Calculations on Cu6Mn13Al5Te24 [C222] with a learned potential, quasi-harmonic to first order, on a structure that the potential relaxed and DFT didn't yield a mean linear thermal expansivity at room temperature calculated with a machine-learned force field (MLFF) of 5.7 10⁻⁶/K, an average coefficient of linear thermal expansion between 300 and 1000 K from a machine-learned interatomic potential of 6.2 10⁻⁶/K, a Grüneisen parameter γ at room temperature (MLIP) of 0.61, a thermal pressure coefficient αK_T at room temperature (MLIP) of 0.82 MPa/K, an axial thermal expansivity along a at room temperature using a machine-learned force field of 9.1 10⁻⁶/K and a linear thermal expansion coefficient along the b axis at room temperature from a machine-learned potential of 7.1 10⁻⁶/K.
Calculations on Ca6Al7O16 [I-43d] with a learned potential, quasi-harmonic to first order, on a structure that the potential relaxed and DFT didn't yield a mean linear thermal expansivity at room temperature calculated with a machine-learned force field (MLFF) of 5.0 10⁻⁶/K, an average coefficient of linear thermal expansion between 300 and 1000 K from a machine-learned interatomic potential of 6.5 10⁻⁶/K, a Grüneisen parameter γ at room temperature (MLIP) of 0.78, a thermal pressure coefficient αK_T at room temperature (MLIP) of 1.56 MPa/K, an axial thermal expansivity along a at room temperature using a machine-learned force field of 5.0 10⁻⁶/K and a linear thermal expansion coefficient along the b axis at room temperature from a machine-learned potential of 5.0 10⁻⁶/K.